Simulation summary

Al2O3, Cl migration by the vacancy mechanism, corundum, on O's site, paired with a vacancy of O, charge +3 by RPA+ on HSE06's orbitals (remark: this method missed its lab check) -> migration energy for three-dimensional diffusion 2.29 eV
ordered ferroelectric Hf$_{0.5}$Zr$_{0.5}$O$_{2}$ (space group Pc), diffusion of interstitial He, charge state 0 by r2SCAN -> migration barrier in the (0 1 0) plane 1.40 eV, upper limit of the migration energy for three-dimensional diffusion 1.84 eV
ZnTe, Pd migration by the interstitial mechanism, zinc-blende, charge 0 by RPA+ on r²SCAN's orbitals (remark: this method missed its lab check) -> migration energy for three-dimensional diffusion 0.20 eV
bcc Ta (space group Im$\bar{3}$m), diffusion of Ta-site In via Ta vacancies by r2SCAN -> migration barrier in all three dimensions 0.98 eV, maximum E$_{saddle}$ among steps that move the dopant 0.75 eV, activation energy of the diffusion coefficient 3.77 eV, formation energy of a vacancy 3.05 eV, vacancy–solute binding energy (positive values indicate attraction) 0.25 eV
bulk 2H-MoS$_{2}$ (space group P6$_{3}$/mmc), diffusion of interstitial C, charge state 0 by r2SCAN -> migration barrier in the (0 0 1) plane 2.16 eV, upper limit of the migration energy for three-dimensional diffusion 2.71 eV
bixbyite Y$_{2}$O$_{3}$, diffusion of interstitial Zn, charge state 0 by r2SCAN (remark: In r2SCAN a form with the displaced host atom further from the guest, or the host further rearranged, lies up to 0.4 eV below the lowest compact form; this method missed its lab check) -> migration energy for three-dimensional diffusion 0.26 eV
α-quartz GeO$_{2}$ (space group P3$_{1}$21), diffusion of interstitial Ti, charge state +2 by HSE06 (remark: At the highest saddle the closed shell isn't the lowest electronic state) -> migration barrier in all three dimensions 2.20 eV